{"formula": "Ga4In2Te3S3", "sg": "Cm, No. 8", "case": "atomically thin sheet, 1-layer slab", "xc": "rVV10", "cleavage energy [J m⁻²]": 0.36}
{"formula": "CrAg2Br6", "sg": "R-3, No. 148", "case": "atomically thin sheet, 1-layer slab", "xc": "r2SCAN+rVV10", "cleavage energy [J m⁻²]": 0.23}
{"formula": "ZrS2 (zirconium(IV) sulfide)", "sg": "R-3m, No. 166", "case": "atomically thin sheet, 1-layer slab", "xc": "HSE06+D3", "cleavage energy [J m⁻²]": 0.23}
{"formula": "HgB2C8N8", "sg": "P-3m1, No. 164", "case": "atomically thin sheet, 1-layer slab", "xc": "DFT-LDA", "cleavage energy [J m⁻²]": 0.30}
{"formula": "TaHf2SSe5", "sg": "Cm, No. 8", "case": "atomically thin sheet, 2L", "xc": "rVV10", "cleavage energy [J m⁻²]": 0.43}
{"formula": "SnVSSe3", "sg": "Pm, No. 6", "case": "atomically thin sheet, 2L", "xc": "rVV10", "remark": "doubtful: the cells may differ in a second way, such as a distortion that only some of them made, so their differences needn't come from the stated change", "cleavage energy [J m⁻²]": 0.44}
{"formula": "VMoS4", "sg": "C2/m, No. 12", "case": "atomically thin sheet, 2L", "xc": "rev-vdW-DF2", "cleavage energy [J m⁻²]": 0.43}
{"formula": "CrSeI", "sg": "Pmmn, No. 59", "case": "atomically thin sheet, 2L", "xc": "r2SCAN+rVV10", "cleavage energy [J m⁻²]": 0.25}
{"formula": "OsOF3", "sg": "Cmcm, No. 63", "case": "atomically thin sheet, 2L", "xc": "r2SCAN+D3(BJ)-ATM", "cleavage energy [J m⁻²]": 0.43}
{"formula": "Zr3TaSe8", "sg": "C2/m", "case": "sheet, 1 layer", "xc": "rVV10", "cleavage energy [J m⁻²]": 0.42}
{"formula": "Y2O2BrI", "sg": "P4mm", "case": "sheet, 1 layer", "xc": "rVV10", "cleavage energy [J m⁻²]": 0.32}
{"formula": "SiP (silicon monophosphide)", "sg": "R-3m, No. 166", "case": "atomically thin sheet, 2L", "xc": "r2SCAN+D3(BJ)", "cleavage energy [J m⁻²]": 0.33}